Calculated properties

Q: What does r²SCAN give for Fe7GaN2 [Fm-3m]?
A: The field gradient Vzz (Ga) is 0.00 ×10²¹ V/m² and the field gradient Vzz (N) is 0.00 ×10²¹ V/m².

Task: estimate the r²SCAN result for monoclinic Pb₂TiO(AsO₄)₂ [C2/c].
Answer: magnetic moment 0.00 μB per atom

Q: What does r²SCAN give for cubic Co₂ZrIn [Fm-3m]?
A: The wavelength (dip in reflectance) is 630 nm and the reflectance (dip in reflectance) is 45 %.

Task: estimate the r²SCAN result for β-LiSn [I41/amd].
Answer: mean Bader basin volume (Li) 4.1 Å³ and mean Bader basin volume (Sn) 38.1 Å³

Q: What does r²SCAN give for MgAgAlSe3 [Cm] (-3% uniaxial strain along [010])?
A: The hole mass (harmonic mean over directions) is 0.901 m_e, the energy relative to the unstrained cell is 4.187 meV/atom and the uniaxial stress, positive in tension is -1.793 GPa.

Task: estimate the r²SCAN result for Y2Rh4Ga5 [Fmmm].
Answer: calculated band gap 0.00 eV

Q: What does r²SCAN give for triclinic YAuRu₂O₆ [P-1] (remark: the magnetic order is undecided)?
A: The magnetic moment is 0.00 μB per atom.

Task: estimate the SCAN result for the neutral tantalum vacancy (V_{Ta}) (6-fold site) in tetragonal Ta₃Si₂ [P4/mbm] (silicon-rich, 30 atoms/cell) (remark: doubtful: it includes the strain energy of another functional's geometry).
Answer: formation energy 1.04 eV

Task: estimate the r2SCAN+rVV10 with HSE06 band edges result for rock-salt magnesium oxide (100)/chalcopyrite silver gallium telluride (101).
Answer: valence offset (film less substrate) -1.64 eV and conduction offset (film less substrate) 3.99 eV

Q: What does r²SCAN give for monoclinic Mg₂RhSi₂ [C2/m]?
A: The colour CIELAB (L*) is 74, the colour CIELAB (a*) is 4, the colour CIELAB (b*) is -1 and the colour CIELAB (C*) is 4.

Q: What does r²SCAN give for orthorhombic Rb₂GdF₅ [Pnma]?
A: The volume is 18.1 Å³ per atom.

Q: What does r2SCAN+U+rVV10 give for orthorhombic ZrVO₂Cl₂ [Pmm2]?
A: The magnetic moment is 0.00 μB per atom.

Q: What does DFT-LDA give for a neutral Cu interstitial in La6ZrO12 [R-3] (38-atom cell, from the pure elements) (remark: doubtful: it includes the strain energy of another functional's geometry)?
A: The formation energy is -1.72 eV.

Task: estimate the MACE-MPA-0 (machine-learned potential) result for BeCd3S4 [I-42m].
Answer: formation energy -0.72 eV per atom

Q: What does HISS give for monoclinic antimony sulfide [P2₁/m]?
A: The calculated smallest direct gap is 1.696 eV.
Measurements on Sb2S3 (Pnma) find a smallest direct gap of 1.72 eV (single crystal, direct, optical absorption).

Task: estimate the r2SCAN with HSE06's shift result for amorphous Ti68Zn18Ta8Al6 oxide (remark: a learned potential made the glass).
Answer: calculated Tauc gap 4.109 eV and refractive index at 633 nm 2.302

Q: What does r²SCAN give for orthorhombic Ag₄Au₃Ga [Immm]?
A: The volume is 17.3 Å³ per atom.

Q: What does r²SCAN give for tetragonal Zr₂VPdN [P4/mmm]?
A: The bulk modulus is 175 GPa.

Q: What does r2SCAN+rVV10 give for tetragonal Nb₂Se [P4/nmm]?
A: The exfoliation energy is 33.6 meV/Å², the exfoliation energy is 64 meV/atom, the layer states at Fermi level is 0.73 per eV per atom, the layer work function is 4.03 eV and the layer thickness between outermost nuclei is 7.19 Å.

Task: estimate the r²SCAN result for Fe2Ni9Al [P4/mmm].
Answer: magnetisation 1.03 T and spin polarisation at Fermi level -48 %

Task: estimate the r²SCAN result for triclinic K₃LuBrCl₅ [P1] (at the lattice parameters of Rb₃LuBrCl₅).
Answer: static dielectric constant 6.5

Task: estimate the r2SCAN with HSE06 band edges result for Si on Mg's site in clinoenstatite (MgSiO3) [P21/c] (site 4e at 0.24 0.01 0.46) (remark: further charges may be stable).
Answer: emission width at 300 K (hole capture at charge +1) 0.97 eV

Q: What does r2SCAN+rVV10 shifted to the HSE06 gap give for trigonal KIn₂AlCl₆ [P-3m1]?
A: The onset of direct absorption at 1 per μm is 4.52 eV, the calculated onset above band gap is 0.00 eV, the onset of direct absorption at 10 per μm is 4.54 eV, the direct absorption at 589 nm is 0.00 per μm and the efficiency of an ideal solar cell 0.5 μm thick by direct absorption is 0.0 %.

Q: What does r2SCAN+U give for orthorhombic Li₄AgCrCl₈ [Cmmm]?
A: The electrons per atom (filled shells, Ag 4d) is 9.9, the band centre from the valence band top (filled shells, Ag 4d) is -1.73 eV, the electrons per atom (filled shells, Cr 3d) is 4.5, the band centre from the valence band top (filled shells, Cr 3d) is -3.12 eV, the electrons per atom (filled shells, Cl 3p) is 5.6 and the band centre from the valence band top (filled shells, Cl 3p) is -2.98 eV.

Task: estimate the r2SCAN+rVV10 result for tetragonal germanium dioxide (100) grown on tetragonal Si₃Ge (210) [diamond structure (310)].
Answer: work of separation 0.77 J/m², shortest distance across 1.75 Å and interface dipole 0.67 eV

Q: What does r²SCAN give for cubic Ni₂FeS₄ [Fd-3m]?
A: The log moment slope with log volume is 1.10 and the hydrostatic bulk modulus is 88.1 GPa.

Q: What does r²SCAN give for monoclinic Ca₂ScTaO₆ [P2₁/m] (for T = 300 K)?
A: The cubic forces at classical thermal displacements percent of harmonic is 15, the four phonon percent of heat carrying phonons scattering is 11 and the tunnelling percent of conductivity is 14.

Task: estimate the r2SCAN+rVV10 result for orthorhombic La₃AsSe₆ [Cmc2₁].
Answer: hole mass (along c) 0.56 m_e, hole mass (along b) 2.0 m_e and hole mass (along a) 2.0 m_e

Task: estimate the r²SCAN result for orthorhombic YNi₄Ge [Cmmm] (remark: without LO-TO splitting).
Answer: highest zone-center phonon 312 cm⁻¹

Task: estimate the r2SCAN+SOC result for a neutral Pt vacancy (site 2 of 3) in Pt5Pd3 [P4/mmm] (32-atom cell, Pt-rich) (remark: doubtful: it includes the strain energy of another functional's geometry).
Answer: formation energy 0.83 eV

Task: estimate the r²SCAN result for orthorhombic BaCaTe₂ [Pmmn].
Answer: r2SCAN gap without the coupling 1.87 eV

Q: What does r²SCAN give for hexagonal MnCoSn₂ [P6/mmm] (parallel spin alignment) (remark: doubtful: the run may have ended in a false, metastable or unconverged electronic or spin state)?
A: The largest spin moment on one atom is 2.922 μB.